DFT-PBEsol gives GaBAs2 [P-4m2, tetragonal] an average linear thermal expansion coefficient at 300 K of 5.688 ×10⁻⁶ K⁻¹, a Grüneisen coefficient at a temperature of 300 K of 0.840, a constant-pressure heat capacity (Cp) at 300 K of 84.32 J/(mol K) and a standard entropy at 298.15 K of 99.00 J/(mol K).

DFT-PBEsol gives rock-salt cesium chloride (CsCl) an average linear thermal expansion coefficient at 300 K of 36.18 ×10⁻⁶ K⁻¹, a Grüneisen coefficient at a temperature of 300 K of 1.622, a constant-pressure heat capacity (Cp) at 300 K of 51.80 J/(mol K) and a standard entropy at 298.15 K of 104.60 J/(mol K). Experimentally, CsCl (Pm-3m) has a linear thermal expansion coefficient of 46.3 10⁻⁶/K (293 K), a Grüneisen parameter of 2.04 and a heat capacity of 12.53 cal/(mol K) (298 K). Experimentally, CsCl (α) has a standard entropy of 101.18 J/(mol K) (single crystal, 298.15 K, adiabatic calorimetry).